Crystal	Symmetry	System	Theory	Remark	Result
C20H14S2	P-1	-	r2SCAN+rVV10	-	formation energy 0.05 eV/atom
monoclinic Na2AgSb2(001) surface	C2/m	-	r2SCAN+rVV10	-	surface energy 0.48 J/m2
rhombohedral GdAl3	R-3m	-	r²SCAN	-	bulk modulus 73 GPa
tetragonal YAgIn2	I4/mmm	-	r²SCAN	-	colour CIELAB (L*) 83; colour CIELAB (a*) 0.00; colour CIELAB (b*) 0.00; colour CIELAB (C*) 1
tetragonal AuInSe2	I-42m	-	r2SCAN and r2SCAN+rVV10	-	static dielectric constant 10.3
rhombohedral CsUF6	R-3	-	r2SCAN+U	-	bulk modulus 14 GPa
orthorhombic Rh3PtAl4	Pmmm	under 6 GPa pressure	GGA-PBEsol	-	density of states within about 0.2 eV of the Fermi level 0.262 states/eV per atom
monoclinic Rb2KTmF6	C2/m	-	r²SCAN	-	formation energy -3.62 eV/atom
film of WN(10-10) on CuNbO3(110)	-	-	r2SCAN+rVV10	this method failed a lab check: work of separation	work of separation 1.47 J/m²
apatite-type Pb5(PO4)3Br	-	-	r2SCAN shifted to the HSE06 gap	-	refractive index at 589 nm (across c) 2.07; refractive index at 589 nm (along c) 2.08
tetragonal Ta2FeB2	P4/mbm	C substituting for B, 1/12 substitution	GGA-PBEsol	-	density of states within about 0.4 eV of the Fermi level 0.436 states/eV per atom; spin polarisation near the Fermi level 33.11 %; net spin moment of the cell 10.46 μB; largest spin moment on one atom 1.688 μB
tetragonal V2Rh3Zn	P4/mmm	-	r²SCAN	-	states at the Fermi level per eV per atom of its element (V 3d) 1.08; states at the Fermi level per eV per atom of its element (Rh 4d) 0.36; states at the Fermi level per eV per atom of its element (Zn 3d) 0.010